Calculated properties

optB88-vdW predicts that SnPtO4 (Cmmm) has a cell volume V of 145.4 Å³ and a number of atoms in the cell of 12.
DFT-r2SCAN predicts that YNi₂P₂ (I4/mmm) has a unit-cell volume of 139.2 Å³ and a number of formula units Z of 2.
SevenNet-l3i5 (machine-learned potential) gives ZnCdHg₂S₃Se (Pm) a unit cell volume of 207.0 Å³ and a number of atoms in the cell of 8.
optB86b-vdW gives BaCu₂Se₂ (I4/mmm) a unit cell volume of 212.2 Å³ and a number of atoms in the cell of 10.
MACE-MPA-0 (machine-learned potential) predicts that KIn3 (Fm-3m) has a cell volume (Z = 4) of 480.3 Å³ and a volume per atom of 30.02 Å³.
BLYP predicts that Ba₂IrPtO₆ (Fm-3m) has a unit-cell volume of 587.6 Å³, a number of atoms in the cell of 40 and a volume per atom of 14.69 Å³.
DFT-HSE06 gives Pb₅Se₄Te (R3m) a volume of the conventional unit cell (hexagonal axes, 30 atoms) of 1024 Å³.
DFT-PBEsol gives Al₃InP₄ (P-43m) a volume of the conventional unit cell of 172.7 Å³ and a number of formula units Z of 1.
r²SCAN+rVV10 predicts that CsLa7As4Te2Se (I-4m2) has a volume of the unit cell (Z = 2) of 996.3 Å³.
DFT-r2SCAN gives Rb₂LiRhH₆ (P-3m1) a unit cell volume (Z = 1) of 151.0 Å³.
r²SCAN+D3(BJ) gives C₄H₁₂Si (Pnma) a cell volume of 624.6 Å³ and a number of atoms in the cell of 68.
DFT-PBEsol predicts that NaK₅P₂ (P3m1) has a unit cell volume (8 atoms) of 259.4 Å³.
DFT-r2SCAN gives InAlP₂ (Pmc2₁) a cell volume V of 183.8 Å³ and a number of formula units Z of 2.
rSCAN predicts that WC-type MoN (P-6m2) has a volume of the conventional unit cell (2 atoms) of 20.14 Å³.
DFT (LDA) gives defect chalcopyrite CdIn₂Te₄ a unit cell volume of 464.7 Å³ and a number of atoms in the cell of 14.
PET-MAD-S 1.6 (machine-learned potential) predicts that AgRa₂ReS₅O (I4mm) has a cell volume of 472.9 Å³, a number of atoms in the cell of 20 and a volume per atom of 23.65 Å³.
DFT-r2SCAN gives ScCoRhIn (F-43m) a volume of the conventional unit cell of 254.9 Å³ and a number of formula units Z of 4.
PET-OMat-S (machine-learned potential) gives Sc₂RuGeSi (C2/m) a unit-cell volume (Z = 4) of 353.1 Å³ and a volume per atom of 17.66 Å³.
PBEsol+U predicts that SrRu₂O₆ (P6₃/mcm) has a cell volume (Z = 2) of 244.5 Å³ and a volume per atom of 13.58 Å³.
MACE-MPA-0 (machine-learned potential) predicts that brunogeierite (GeFe₂O₄) has a unit cell volume of 630.6 Å³ and a number of formula units Z of 8.
r²SCAN+rVV10 gives HoMnO₃ (Pnma) a unit-cell volume of 221.0 Å³ and a number of atoms in the cell of 20.
DFT-r2SCAN gives Cu₁₂Ti₅O₁₆ (I23) a unit-cell volume of 1191 Å³ and a number of formula units Z of 2.
DFT-r2SCAN gives ZrFePo (F-43m) a volume of the unit cell (Z = 4) of 238.4 Å³ and a volume per atom of 19.87 Å³.
r²SCAN+D4 predicts that Ge3Si2As (R-3m) has a unit cell volume (hexagonal axes, Z = 6) of 790.2 Å³.